Calculated properties

compound & space group & system & observed & method & remark & result \\
\hline
Ba₃SrAg₄Se₆ & Cm, #8 & - & - & PET-OMAD-S (machine-learned potential) & without LO-TO splitting & ω_max(Γ) 171 cm-1 \\
YRh₂B₂ & I4/mmm, #139 & - & - & r²SCAN & - & N_4d(EF) of Y in states/(eV·Y atom) 0.35; N_4d(EF) of Rh in states/(eV·Rh atom) 0.19; N_2p(EF) of B in states/(eV·B atom) 0.19 \\
Hf₃NbCu₄ & P4/mmm, #123 & - & - & PBEsol & doubtful & magnetic moment 0.04 μ_B/atom \\
α-quartz germanium dioxide & - & interstitial Cu (Cuᵢ) diffusion, q=+2, unpaired electrons: 1 & - & r²SCAN & - & Em along [0 0 1] 0.19 eV; three-dimensional diffusion barrier (upper limit) 1.08 eV \\
Ag₃In(PO₄)₂ & C2/m, #12 & n-type carriers & - & r²SCAN + spin-orbit coupling & - & absolute Seebeck coefficient S(T = 600 K) at doping level N = 1e+18 cm⁻³ -479 uV/K; absolute Seebeck coefficient S(T = 600 K) at doping level N = 1e+19 cm⁻³ -284 uV/K; absolute Seebeck coefficient S(T = 600 K) at doping level N = 1e+20 cm⁻³ -114 uV/K \\
C₅H₅BClNO₂ & P2₁/c, #14 & - & - & r²SCAN+rVV10 & - & formation energy -0.52 eV/atom \\
Au₃ZnSb₂ & I4/mmm, #139 & - & - & r²SCAN & - & unscreened intraband plasma energy 8.12 eV; smallest principal Drude plasma energy ħω_p 7.98 eV; energy of the lowest plasmon mode 10.27 eV; −ε1/ε2 at 633 nm 1.4; solar absorptance at zero transmittance 18 %; T_lum (film thickness 10 nm) 19 % \\
Ba₄Al₅SiAsO₁₂ (100) surface & I4̄, #82 & - & - & r²SCAN & - & surface formation energy 1.06 J/m2 \\
HgCd₃O₄ & Pmmm, #47 & uniaxial ε_[010] = +3%, ε⊥ = 0 & - & PET-OMat-S (machine-learned potential) & - & strain energy 5.820 meV atom⁻¹; uniaxial tensile stress (negative in compression) 4.145 GPa \\
CsNCO & R3m, #160 & - & - & HSE06+BSE & - & lowest direct exciton binding energy 2.193 eV; energy of the first bright exciton 3.578 eV; BSE refractive index at 589 nm 1.569 \\
CaGa₂ & P6₃/mmc, #194 & - & - & r²SCAN & - & highest phonon energy ħω_max 31 meV \\
BaAuO2 & C2/m & (110) surface, 20.6 Å film & - & r²SCAN & - & surface formation energy 1.16 J/m2 \\
C9H16N2O3 & P-1 & - & - & r²SCAN+rVV10 & - & shear modulus G 7.1 GPa; E-modulus 18.3 GPa; transverse contraction ratio 0.29; ρ 1.37 g/cm³; K 14.2 GPa; universal elastic anisotropy index 1.9 \\
PS₅Cl & P1, #1 & - & - & r²SCAN+rVV10 & - & number of electrons in occupied 3p states per P atom 2.7; number of electrons in occupied 3p states per S atom 4.2; centre of gravity of the occupied S 3p states with respect to the top of the valence band -2.82 eV; number of electrons in occupied 3p states per Cl atom 5.2; centre of gravity of the occupied Cl 3p states with respect to the top of the valence band -3.42 eV \\
LaFe₂SiP & I4mm, #107 & - & - & r²SCAN & - & shear modulus G 68.3 GPa; E-modulus 165 GPa; transverse contraction ratio 0.21; ρ 6.19 g/cm³; K 89.4 GPa; universal elastic anisotropy index 1.2 \\
BaSr₅O₆ & C2/m, #12 & - & - & r²SCAN & - & Ba-site Vzz 1.41 ×10²¹ V/m²; η of the EFG at Ba 0.46; Ba quadrupolar coupling constant CQ (absolute value) 8.03 MHz; highest-frequency Ba NQR line 4.16 MHz \\
BaTe₂O₆ & Cmcm, #63 & - & - & r²SCAN & - & Bader partial charge averaged over Ba sites 1.70 e; Bader partial charge averaged over Te sites 2.90 e; Bader partial charge averaged over O sites -1.25 e \\
C10H12CuN6S2 & P21/c & - & - & r²SCAN+rVV10 & - & Bader partial charge averaged over Cu sites 1.18 e; Bader partial charge averaged over C sites 0.54 e; Bader partial charge averaged over N sites -1.36 e; Bader partial charge averaged over H sites 0.10 e; Bader partial charge averaged over S sites 0.21 e \\
Rb₄BrCl₃ & Cmmm, #65 & - & - & r²SCAN + spin-orbit coupling & - & spin splitting of the valence band 0.00 meV; valence-band linear Rashba/Dresselhaus spin-splitting coefficient 0.00 eV Å; conduction band spin-splitting energy 0.00 meV; spin-splitting strength α in the conduction band 0.00 eV Å \\
Sr₂TiVO₆ & C2/m, #12 & - & - & r²SCAN+U & - & magnetic moment 0.00 μ_B/atom \\
Ag2CdGeS4 & Pmn21 & Li on Cd's site, in the growth that favours it most & - & r²SCAN with HSE06 band edges & - & defect formation energy with EF halfway between the VBM and CBM -0.01 eV \\
low-temperature argyrodite Cu₈GeS₆ & - & - & density 5.28 g/cm³ (theoretical density from X-ray cell) & r²SCAN & - & energy above the convex hull 71 meV atom⁻¹; cohesive energy 3.76 eV/atom; ρ 5.40 g/cm³ \\
AgRu(SO₄)₂ & C2/m, #12 & - & - & r²SCAN & - & ratio of bulk modulus to shear modulus 1.96; longitudinal wave velocity 4.52 km/s; shear sound velocity 2.49 km/s; average acoustic velocity 2.78 km/s; Debye characteristic temperature 354 K; minimum phonon thermal conductivity 0.97 W/mK \\
YTi₂Pd₈ & C2/m, #12 & - & - & r²SCAN & - & ε′(633 nm) 5.9; imaginary dielectric function ε2(633 nm) 24 \\
Zr3Ni4Bi2Sb2 & I-42m & - & - & r²SCAN shifted to the HSE06 gap & - & n(E ⊥ c) at 589 nm 5.44; n (E ∥ c, λ = 589 nm) 5.50 \\
yttrium chromium borate & R32, #155 & - & - & HSE06 & - & calculated Eg 4.82 eV \\
Pd₂PtAu₆ & C2/m, #12 & - & - & r²SCAN & - & atomic volume 16.8 Å^3/atom \\
C11H7ClN4O & P-1 & - & - & r²SCAN+rVV10 & - & elastic tensor component C24 0.5 GPa; elastic tensor component C25 1.5 GPa; elastic tensor component C26 -0.2 GPa; elastic tensor component C34 4.9 GPa; elastic tensor component C35 -0.6 GPa; elastic tensor component C36 2.6 GPa \\
YCoH₆ & R3̄m, #166 & - & - & rVV10 & - & wavenumber of the lowest-lying optical phonon at the Brillouin zone centre (negative if imaginary) 83.65 cm-1 \\
MoGaAl4 & P6322 & - & - & r²SCAN & - & imaginary part of the interband dielectric function at 0.5 eV 13; imaginary part of the interband dielectric function at 0.75 eV 14; imaginary part of the interband dielectric function at 1 eV 24; imaginary part of the interband dielectric function at 1.25 eV 23; imaginary part of the interband dielectric function at 1.5 eV 23; imaginary part of the interband dielectric function at 2 eV 35 \\
CaYNi4 & F-43m & - & - & r²SCAN & - & g(EF) 0.96 per eV per atom \\
Y₂RhPt₅ & Pbam, #55 & - & - & r²SCAN & - & average interband dielectric loss factor ε″ over the 800–2500 nm band 25 \\